Computed values

Q: What does r²SCAN+rVV10 give for the (001) Ba2P7Cl surface (space group P21/m) (terminated by P over P and Ba)?
A: The outward relaxation of surface P atoms relative to the slab center is 0.05 Å.

Task: estimate the r²SCAN result for RhPt2Zn (space group Cmmm).
Answer: stiffness matrix element C44 137 GPa, stiffness matrix element C55 78.7 GPa and stiffness matrix element C66 120 GPa

Task: estimate the r²SCAN result for Al4PtPdSr2 (space group Amm2).
Answer: (ρλ)_max (worst transport axis) 22.4 ×10⁻¹⁶ Ω m²

Task: estimate the vdW-DF-C09 result for YBaAs (space group I4/mmm).
Answer: density of states within about 0.4 eV of the Fermi energy 1.046 states/eV per atom

Task: estimate the AM05 result for Al substituting for Si in Mg3Si2 (space group P4/mbm) (1 in 16).
Answer: density of states within about 0.4 eV of the Fermi energy 0.283 states/eV per atom

Task: estimate the r²SCAN+U result for the O 1s core level of wolframite-type NiMoO4 (space group P2/c).
Answer: binding energy relative to the valence band maximum 528.13 eV

Q: What does r²SCAN + spin-orbit coupling give for K6VBr8 (space group Fm-3m)?
A: The orbital moment per V atom (M ∥ a) is -0.010 Bohr magnetons.

Task: estimate the r²SCAN+rVV10 shifted to the HSE06 gap result for Ba3P2Se8 (space group P-3m1).
Answer: calculated absorption onset energy minus bandgap 0.74 eV, absorption threshold for vertical transitions at α = 10 μm⁻¹ 3.35 eV, direct absorption coefficient at 589 nm 0.21 per μm and ideal solar cell efficiency for a 0.5 μm thick absorber with direct absorption only 10.9 %

Q: What does r²SCAN give for CuAgGa (space group P4/nmm)?
A: The PDOS(EF) of copper 3d orbitals per eV per atom of Cu is 0.081, the PDOS(EF) of silver 4d orbitals per eV per atom of Ag is 0.046, the PDOS(EF) of gallium 4s orbitals per eV per atom of Ga is 0.097 and the PDOS(EF) of gallium 4p orbitals per eV per atom of Ga is 0.31.

Q: What does r²SCAN give for the (001) surface of La3Co2Ga3 (space group C2/m) (ending in half a plane of Ga over La)?
A: The tensile surface stress τ averaged over in-plane directions is 1.1 N/m.

Task: estimate the r²SCAN result for TiNa2O2S (space group C2/c).
Answer: mean Na Bader volume 9.8 Å^3, mean Ti Bader volume 8.2 Å^3, mean O Bader volume 18.1 Å^3 and mean S Bader volume 38.6 Å^3

Q: What does r²SCAN+rVV10 give for C2H8Cl2MnN4O2 (space group Iba2)?
A: The stiffness matrix element C44 is 6.6 GPa, the stiffness matrix element C55 is 4.6 GPa and the stiffness matrix element C66 is 18.7 GPa.

Q: What does r²SCAN give for Y3Pd3Ga8 (space group C2/m)?
A: The CIELAB lightness L* is 81, the CIELAB a* is 0.00, the b* value is 4 and the colour coordinate C* (CIELAB) is 4.

Task: estimate the r²SCAN result for Ta2TiB6 (space group P6/mmm).
Answer: density of states at the Fermi energy including spin-orbit interaction 0.24 per eV per atom and cohesive energy with SOC 7.17 eV atom⁻¹

Task: estimate the HSE result for Rb4HCl3 (space group Cmmm).
Answer: calculated minimum direct energy gap 4.99 eV and calculated Eg (with SOC) 4.78 eV

Task: estimate the r²SCAN result for La8Sn2Si (space group C2/m).
Answer: net magnetic moment μ 0.08 μB/atom